crystal; space group; method; result
BaTiV₂O₈; #12; r²SCAN; volume of the unit cell (24 atoms) 368.1 Å³
LaInSn₂; #123; r²SCAN; "unit-cell volume (Z = 1) 109.8 Å³; volume per atom 27.45 Å³"
La₃GaO; #123; vdW-DF-cx; unit-cell volume (Z = 1) 119.5 Å³
Y₇Mn₈SbTe₈O₄₈; #2; r2SCAN+U; "volume of the conventional unit cell 897.8 Å³; number of formula units Z 1"